Simulation summary

According to PBEsol, Cr6Al2GaB6 in C2/m has a cell volume (Z = 2) of 277.7 Å³. According to r2SCAN, rock salt CrN (remark: not the ground state; doubtful) has a unit cell volume of 73.65 Å³ and a number of formula units Z of 4. At the r²SCAN+D3 level, YOI in P4/nmm shows a conventional cell volume of 142.0 Å³, a number of formula units Z of 2 and a volume per atom of 23.66 Å³. According to rSCAN, InRhCo2C in P4/mmm (remark: doubtful: a missing or small moment may come from starting with too little spin, or none) has a unit cell volume of 59.39 Å³, a number of atoms in the cell of 5 and a volume per atom of 11.88 Å³. At the PET-OMat (a learned potential that was trained on PBE), at its own relaxed structure and not DFT's level, A15 V3Ge in Pm-3n shows a unit cell volume of 108.1 Å³, a number of atoms in the cell of 8 and a volume per atom of 13.51 Å³. According to r2SCAN, Tb2AuCd in P4/mmm has a conventional cell volume (Z = 1) of 98.04 Å³. At the r²SCAN+U level, AgMnF3 in Pnma shows a cell volume V of 269.8 Å³, a number of formula units Z of 4 and a volume per atom of 13.49 Å³. At the r2SCAN level, BaZnSi in P4/nmm shows a unit cell volume (6 atoms) of 154.1 Å³. At the r2SCAN level, Pt9Ag17Si in R3m shows a volume of the unit cell (hexagonal axes) of 1328 Å³ and a number of formula units Z of 3. According to PBEsol, B6N5As in Cm has a unit cell volume (Z = 2) of 168.5 Å³ and a volume per atom of 7.020 Å³. According to r²SCAN+U, NiF3 in C2/c has a cell volume V (32 atoms) of 342.1 Å³. At the PET-OMAD-S (machine-learned potential) level, NaMg2InSe4 in Ama2 shows a volume of the conventional unit cell of 898.8 Å³ and a number of atoms in the cell of 32. According to r²SCAN+D4, HBO2 in Cc has a conventional cell volume of 108.6 Å³ and a number of formula units Z of 4. According to MACE-MPA-0+D3(BJ) (machine-learned potential), Mg3Zn2Se5 in I4/mmm has a volume of the unit cell of 386.9 Å³ and a number of atoms in the cell of 20. According to PBEsol, MgAu2Sn in P4/mmm has a conventional cell volume (Z = 1) of 75.52 Å³. According to rev-vdW-DF2, NbW2TiSe8 in Pmm2 has a volume of the unit cell of 254.7 Å³ and a number of atoms in the cell of 12. At the WC level, CsCl-type AgCd shows a cell volume V (Z = 1) of 36.34 Å³. At the r2SCAN level, TaMnAl in Cmcm shows a volume of the conventional unit cell of 358.8 Å³ and a number of formula units Z of 8. At the PBE level, cubic K3Bi shows a unit cell volume (Z = 4) of 664.6 Å³. According to PET-MAD-S 1.6 (machine-learned potential), Ge2Sn2Si3C in Amm2 has a unit-cell volume of 342.8 Å³ and a number of formula units Z of 2. According to PBEsol, Na2CdSiSe4 in I-42m has a unit cell volume of 371.1 Å³ and a number of atoms in the cell of 16. At the r2SCAN level, chalcopyrite MgSnP2 shows a unit cell volume of 400.3 Å³ and a number of formula units Z of 4. At the PBE level, Pd5In3 in Pbam shows a volume of the conventional unit cell (16 atoms) of 276.3 Å³. At the HSE06 level, Rb2CaZn2S4 in C2/m shows a unit cell volume of 458.4 Å³ and a number of formula units Z of 2.